Calculations on rhombohedral iron germanide Fe5Ge2 (space group R-3m, #166) with DFT (r2SCAN) yield a bulk elastic modulus of 150 GPa.
With DFT (r2SCAN), we obtain for Cr2Ni9Ga (space group P4/mmm) a C_abs/V of a small sphere in water (400–700 nm) of 11 μm²/μm³ and a C_abs/V of a small sphere in water (700–1350 nm) of 2.9 μm²/μm³.
Calculations on hexagonal InTbO3 (space group P63cm, #185) (on the r2SCAN structure) with r2SCANh (remark: 4f levels left out) yield a computed band gap of 3.35 eV.
Calculations on hole carriers in tetragonal nickel rhodium arsenide NiRhAs (space group P4/nmm, #129) with HSE06 with spin–orbit coupling yield a thermopower at 600 K for a doping level of 1e+18 cm⁻³ of -11 μV/K, a thermopower at 600 K for a doping level of 1e+19 cm⁻³ of -11 μV/K, a thermopower at 600 K for a doping level of 1e+20 cm⁻³ of -11 μV/K and a thermopower at 600 K for a doping level of 1e+21 cm⁻³ of -12 μV/K.
With r2SCAN+U, we obtain for trigonal rubidium calcium neptunium oxide Rb3CaNp2O9 (space group P3m1, #156) a magnetic moment of 0.07 μB/atom.
With DFT (r2SCAN), we obtain for Zr3Ru2Zn (space group P4/mmm) a shear modulus G of 74.8 GPa, a Young's modulus of 194 GPa, a Poisson's ratio (μ) of 0.30, a density of 8.48 g/cm^3, a bulk modulus (K) of 159 GPa and a universal anisotropy index (5G_V/G_R + K_V/K_R − 6) of 0.11.
Calculations on orthorhombic SrCaGa4 intermetallic (space group Imm2, #44) with DFT (r2SCAN) yield an enthalpy of formation of -0.56 eV atom⁻¹.
With WC, we obtain for monoclinic barium strontium platinum iodide BaSrPtI (space group P21/m, #11) a mean density of states in a window of roughly ±0.4 eV centred on E_F of 0.440 states/eV per atom.
With DFT (r2SCAN), we obtain for tetragonal barium tungsten molybdenum oxide Ba2WMoO8 (space group I-4, #82) a m* of holes parallel to the (001) plane of 3.6 m_0 and a m_h* (∥ c) of 9.3 m_0.
Calculations on ScMgHfFe (space group P4mm) with r2SCAN with spin–orbit coupling yield a local orbital moment on Sc for spin quantisation along the c axis of -0.002 μB, a local orbital moment on Fe for spin quantisation along the c axis of 0.034 μB and an orbital moment of Sc for a-axis magnetisation of -0.001 μB.
Calculations on orthorhombic Y5Bi3 intermetallic (space group Pnma, #62) with DFT (r2SCAN) yield a shear modulus G of 33 GPa and a Young's modulus of 83 GPa.
Calculations on cubic HfFe4Ag intermetallic (space group F-43m, #216) with DFT (LDA) yield a magnetic moment of 0.91 μB/atom.